Calculated properties

When N$_2$Sr$_6$Te$_3$ in R-3c is calculated with r2SCAN+rVV10, the mean Bader charge (Sr) is 1.41 e, the mean Bader charge (N) is -1.98 e and the mean Bader charge (Te) is -1.51 e.
When magnesium cadmium indium selenide (MgCdIn$_4$Se$_8$) in R3m is calculated with r2SCAN+rVV10, the mean Bader charge (Mg) is 1.68 e, the mean Bader charge (Cd) is 0.83 e, the mean Bader charge (In) is 1.25 e and the mean Bader charge (Se) is -0.94 e.
When C5H6ClN3 in P21/c is calculated with r2SCAN+rVV10, the mean Bader charge (C) is 0.34 e, the mean Bader charge (H) is 0.25 e, the mean Bader charge (N) is -0.99 e and the mean Bader charge (Cl) is -0.26 e.
When the Mg-Pd-Pt compound Mg$_2$Pd$_3$Pt$_4$ in C2/m is calculated with DFT-r2SCAN, the mean Bader charge (Mg) is 1.64 e, the mean Bader charge (Pd) is -0.25 e and the mean Bader charge (Pt) is -0.63 e.
When the Ba-Ga-Al compound Ba$_2$Ga$_3$Al$_6$ in P-62m is calculated with DFT-r2SCAN, the mean Bader charge (Ba) is 1.11 e, the mean Bader charge (Ga) is -1.64 e and the mean Bader charge (Al) is 0.45 e.
We ran DFT-r2SCAN on magnesium platinum zinc silicide (Mg$_2$Pt$_2$ZnSi) in Ibam and found that its mean Bader charge (Mg) is 1.58 e, its mean Bader charge (Pt) is -2.47 e, its mean Bader charge (Zn) is 0.40 e and its mean Bader charge (Si) is 1.39 e.
When the La-Ru-Zn compound La$_2$RuZn$_6$ in C2/m is calculated with DFT-r2SCAN, the mean Bader charge (La) is 1.35 e, the mean Bader charge (Ru) is -0.92 e and the mean Bader charge (Zn) is -0.29 e.
We ran DFT-r2SCAN on YHfNi10 in Pmmm and found that its mean Bader charge (Y) is 1.73 e, its mean Bader charge (Hf) is 1.81 e and its mean Bader charge (Ni) is -0.35 e.